K2ThGe2O6 (C2/m); r²SCAN; average atomic basin volume of potassium from Bader analysis: 19.9 Å3; average atomic basin volume of thorium from Bader analysis: 18.4 Å3; average atomic basin volume of germanium from Bader analysis: 11.7 Å3; average atomic basin volume of oxygen from Bader analysis: 17.7 Å3
Ca<sub>8</sub>Ga<sub>2</sub>Al (Immm, No. 71); r²SCAN; average atomic basin volume of calcium from Bader analysis: 18.7 Å3; average atomic basin volume of gallium from Bader analysis: 60.6 Å3; average atomic basin volume of aluminum from Bader analysis: 64.5 Å3
Sc<sub>6</sub>AgAl<sub>3</sub> (P2<sub>1</sub>/m, No. 11); r²SCAN; average atomic basin volume of scandium from Bader analysis: 13.8 Å3; average atomic basin volume of silver from Bader analysis: 31.6 Å3; average atomic basin volume of aluminum from Bader analysis: 30.4 Å3
Cs5CaNi4F15 (P63/mmc); r2SCAN+U; average atomic basin volume of cesium from Bader analysis: 32.3 Å3; average atomic basin volume of calcium from Bader analysis: 11.6 Å3; average atomic basin volume of nickel from Bader analysis: 8.8 Å3; average atomic basin volume of fluorine from Bader analysis: 14.4 Å3
Rb<sub>2</sub>PtI<sub>2</sub>Br<sub>4</sub> (I4/mmm, No. 139); r2SCAN+rVV10; average atomic basin volume of rubidium from Bader analysis: 28.7 Å3; average atomic basin volume of platinum from Bader analysis: 16.8 Å3; average atomic basin volume of iodine from Bader analysis: 43.1 Å3; average atomic basin volume of bromine from Bader analysis: 35.7 Å3
Ti<sub>2</sub>Fe<sub>3</sub>Si<sub>4</sub> (Cmce, No. 64); r²SCAN; average atomic basin volume of titanium from Bader analysis: 9.9 Å3; average atomic basin volume of iron from Bader analysis: 12.7 Å3; average atomic basin volume of silicon from Bader analysis: 13.8 Å3
Ag<sub>3</sub>AsSe<sub>4</sub> (I-42m, No. 121); r2SCAN+rVV10; average atomic basin volume of silver from Bader analysis: 23.4 Å3; average atomic basin volume of arsenic from Bader analysis: 18.7 Å3; average atomic basin volume of selenium from Bader analysis: 29.1 Å3
La<sub>2</sub>MnSnO<sub>6</sub> (R-3, No. 148); r2SCAN+U; average atomic basin volume of lanthanum from Bader analysis: 18.5 Å3; average atomic basin volume of manganese from Bader analysis: 9.3 Å3; average atomic basin volume of tin from Bader analysis: 9.5 Å3; average atomic basin volume of oxygen from Bader analysis: 13.2 Å3
Mg2PaN3 (Immm); r²SCAN; average atomic basin volume of magnesium from Bader analysis: 5.2 Å3; average atomic basin volume of protactinium from Bader analysis: 15.7 Å3; average atomic basin volume of nitrogen from Bader analysis: 16.3 Å3
LaNiGe<sub>2</sub> (Cmmm, No. 65); r²SCAN; average atomic basin volume of lanthanum from Bader analysis: 21.7 Å3; average atomic basin volume of nickel from Bader analysis: 13.9 Å3; average atomic basin volume of germanium from Bader analysis: 21.1 Å3
KV(SO4)2 (C2/m); r2SCAN+U; average atomic basin volume of potassium from Bader analysis: 20.1 Å3; average atomic basin volume of vanadium from Bader analysis: 7.9 Å3; average atomic basin volume of sulfur from Bader analysis: 3.5 Å3; average atomic basin volume of oxygen from Bader analysis: 15.6 Å3
Sr<sub>4</sub>Y<sub>2</sub>Cu<sub>4</sub>Fe<sub>2</sub>O<sub>15</sub> (Fmmm, No. 69); r2SCAN+U; average atomic basin volume of strontium from Bader analysis: 16.2 Å3; average atomic basin volume of yttrium from Bader analysis: 11.8 Å3; average atomic basin volume of copper from Bader analysis: 9.3 Å3; average atomic basin volume of iron from Bader analysis: 8.3 Å3; average atomic basin volume of oxygen from Bader analysis: 12.5 Å3
Sc<sub>6</sub>MnCo<sub>5</sub> (Immm, No. 71); r²SCAN; average atomic basin volume of scandium from Bader analysis: 11.0 Å3; average atomic basin volume of manganese from Bader analysis: 20.6 Å3; average atomic basin volume of cobalt from Bader analysis: 21.2 Å3
Pd<sub>2</sub>Pt<sub>6</sub>Ga (P4<sub>2</sub>/mnm, No. 136); r²SCAN; average atomic basin volume of palladium from Bader analysis: 13.9 Å3; average atomic basin volume of platinum from Bader analysis: 16.1 Å3; average atomic basin volume of gallium from Bader analysis: 10.4 Å3
Nb<sub>2</sub>NiRh<sub>2</sub> (C2/m, No. 12); r²SCAN; average atomic basin volume of niobium from Bader analysis: 13.5 Å3; average atomic basin volume of nickel from Bader analysis: 12.9 Å3; average atomic basin volume of rhodium from Bader analysis: 17.1 Å3
C<sub>17</sub>H<sub>9</sub>ClN<sub>2</sub>O<sub>2</sub> (P-1, No. 2); r2SCAN+rVV10; average atomic basin volume of carbon from Bader analysis: 9.8 Å3; average atomic basin volume of hydrogen from Bader analysis: 6.1 Å3; average atomic basin volume of oxygen from Bader analysis: 18.9 Å3; average atomic basin volume of nitrogen from Bader analysis: 13.4 Å3; average atomic basin volume of chlorine from Bader analysis: 29.8 Å3
Mg<sub>2</sub>PdGa<sub>3</sub> (P6<sub>3</sub>/mmc, No. 194); r²SCAN; average atomic basin volume of magnesium from Bader analysis: 6.5 Å3; average atomic basin volume of palladium from Bader analysis: 25.5 Å3; average atomic basin volume of gallium from Bader analysis: 20.7 Å3
MnCu<sub>4</sub> (I4/m, No. 87); r²SCAN; average atomic basin volume of manganese from Bader analysis: 11.1 Å3; average atomic basin volume of copper from Bader analysis: 12.3 Å3
RbLiUCl<sub>6</sub> (P-31c, No. 163); r2SCAN+U; average atomic basin volume of rubidium from Bader analysis: 29.3 Å3; average atomic basin volume of lithium from Bader analysis: 3.8 Å3; average atomic basin volume of uranium from Bader analysis: 19.1 Å3; average atomic basin volume of chlorine from Bader analysis: 35.1 Å3
SiO2 (Pm-3m); r²SCAN; average atomic basin volume of silicon from Bader analysis: 2.7 Å3; average atomic basin volume of oxygen from Bader analysis: 18.3 Å3
ZnIn2Cl2F2 (C2/m); r2SCAN+rVV10; average atomic basin volume of zinc from Bader analysis: 9.5 Å3; average atomic basin volume of indium from Bader analysis: 27.5 Å3; average atomic basin volume of chlorine from Bader analysis: 27.9 Å3; average atomic basin volume of fluorine from Bader analysis: 13.0 Å3
NbCuGe (Pnma, No. 62); r²SCAN; average atomic basin volume of niobium from Bader analysis: 15.0 Å3; average atomic basin volume of copper from Bader analysis: 12.6 Å3; average atomic basin volume of germanium from Bader analysis: 16.5 Å3
Ba2RhIr (R3m); r2SCAN+rVV10; average atomic basin volume of barium from Bader analysis: 44.8 Å3; average atomic basin volume of rhodium from Bader analysis: 24.3 Å3; average atomic basin volume of iridium from Bader analysis: 27.9 Å3
Ag<sub>4</sub>Au<sub>2</sub>In<sub>3</sub> (P-1, No. 2); r²SCAN; average atomic basin volume of silver from Bader analysis: 18.1 Å3; average atomic basin volume of gold from Bader analysis: 21.7 Å3; average atomic basin volume of indium from Bader analysis: 18.1 Å3
Ti2AlB2 (Cmmm); r²SCAN; average atomic basin volume of titanium from Bader analysis: 9.7 Å3; average atomic basin volume of aluminum from Bader analysis: 14.1 Å3; average atomic basin volume of boron from Bader analysis: 11.5 Å3
RbTbSe2 (R-3m); r2SCAN+rVV10; average atomic basin volume of rubidium from Bader analysis: 28.1 Å3; average atomic basin volume of terbium from Bader analysis: 17.1 Å3; average atomic basin volume of selenium from Bader analysis: 37.9 Å3
CaPt (P6<sub>3</sub>/mmc, No. 194); r²SCAN; average atomic basin volume of calcium from Bader analysis: 14.2 Å3; average atomic basin volume of platinum from Bader analysis: 34.0 Å3
Mg<sub>3</sub>Rh<sub>4</sub>Ge (P4/mmm, No. 123); r²SCAN; average atomic basin volume of magnesium from Bader analysis: 5.0 Å3; average atomic basin volume of rhodium from Bader analysis: 21.4 Å3; average atomic basin volume of germanium from Bader analysis: 13.6 Å3
NpVI6 (P-31m); r2SCAN+U+rVV10; average atomic basin volume of neptunium from Bader analysis: 21.1 Å3; average atomic basin volume of vanadium from Bader analysis: 12.9 Å3; average atomic basin volume of iodine from Bader analysis: 47.5 Å3
ScZrRhIr (F-43m, No. 216); r²SCAN; average atomic basin volume of scandium from Bader analysis: 9.9 Å3; average atomic basin volume of zirconium from Bader analysis: 12.9 Å3; average atomic basin volume of rhodium from Bader analysis: 21.1 Å3; average atomic basin volume of iridium from Bader analysis: 25.0 Å3
InVF<sub>2</sub> (R-3m, No. 166); r2SCAN+U+rVV10; average atomic basin volume of indium from Bader analysis: 34.0 Å3; average atomic basin volume of vanadium from Bader analysis: 11.0 Å3; average atomic basin volume of fluorine from Bader analysis: 14.3 Å3
Y<sub>2</sub>Zr<sub>4</sub>Al<sub>3</sub>N<sub>3</sub> (C2/c, No. 15); r²SCAN; average atomic basin volume of yttrium from Bader analysis: 15.9 Å3; average atomic basin volume of zirconium from Bader analysis: 14.9 Å3; average atomic basin volume of aluminum from Bader analysis: 25.7 Å3; average atomic basin volume of nitrogen from Bader analysis: 13.2 Å3